Zn4As8O7 (space group P3)
functional: TASK
calculated Eg^dir − Eg (TASK): 0.29 eV